PBEsol+DMFT predicts that CaMnBr5Cl (space group P1, No. 1) has a maximum dynamically screened moment of a d shell in the paramagnetic state of 3.404 Bohr magnetons and a largest unscreened (instantaneous) d-shell local moment of 3.606 Bohr magnetons.